Simulation summary

When K2ZnGeCl6 (space group R3) is calculated with B3LYP, the computed direct gap Eg,dir is 5.253 eV.
We ran r2SCAN0 on Cd2Hg4S3Se3 (space group P3m1) (+3.6% biaxial strain in the (0001) plane, other dimensions held) and found that its computed direct gap Eg,dir is 1.096 eV.